Simulation summary

* Cd5S2Se2Te (I-4m2): PET-OMat-S (machine-learned potential) unit cell volume 590.3 Å³, number of atoms in the cell 20, volume per atom 29.52 Å³
* NdLi7C2 (P4/mmm, tetragonal): r²SCAN+rVV10 volume of the conventional unit cell 205.0 Å³, number of formula units Z 1, volume per atom 20.50 Å³
* CrMgSiO5 (C2/c, monoclinic): r²SCAN+U volume of the unit cell 325.1 Å³, number of formula units Z 4
* GaNb4C2P (P-6m2, hexagonal): DFT (PBEsol) unit cell volume (Z = 1) 110.2 Å³, volume per atom 13.78 Å³
* VNiSrBaO6 (F-43m, cubic): DFT (PBEsol) cell volume V 456.7 Å³, number of formula units Z 4
* AlAsO4 (aluminium arsenate) (Cmcm, orthorhombic): DFT-LDA volume of the unit cell (24 atoms) 243.5 Å³
* hafnium indium carbide MAX phase: DFT (r2SCAN) unit cell volume (Z = 2) 140.2 Å³, volume per atom 17.53 Å³
* Au2In2Sb (P-3m1): rMS-RPBEl volume of the conventional unit cell (5 atoms) 119.6 Å³